First-principles data

La3Rh2Pd2Ge4 in Immm; DFT-r2SCAN; Vzz(Rh): -0.58 ×10²¹ V/m²; ηQ(Rh): 0.04; Vzz(Pd): 18.2 ×10²¹ V/m²; ηQ(Pd): 0.24; absolute value of the nuclear quadrupole coupling constant of palladium: 291 MHz; highest zero-field quadrupole resonance frequency of the Pd nuclei: 86.2 MHz
Ag₄Al₈CaSi in P4mm; DFT-r2SCAN; Vzz(Ca): 1.58 ×10²¹ V/m²; ηQ(Ca): 0.00; absolute value of the nuclear quadrupole coupling constant of calcium: 1.56 MHz; highest zero-field quadrupole resonance frequency of the Ca nuclei: 0.333 MHz; Vzz(Si): -1.61 ×10²¹ V/m²; ηQ(Si): 0.00
Mg₂Pd₄Y₃ in C2/m; DFT-r2SCAN; Vzz(Mg): 2.34 ×10²¹ V/m²; ηQ(Mg): 0.01; absolute value of the nuclear quadrupole coupling constant of magnesium: 11.3 MHz; highest zero-field quadrupole resonance frequency of the Mg nuclei: 3.38 MHz
MgCm₂IrO₆ in P2₁/c; DFT-r2SCAN; Vzz(Mg): 0.63 ×10²¹ V/m²; ηQ(Mg): 0.25; absolute value of the nuclear quadrupole coupling constant of magnesium: 3.02 MHz; highest zero-field quadrupole resonance frequency of the Mg nuclei: 0.895 MHz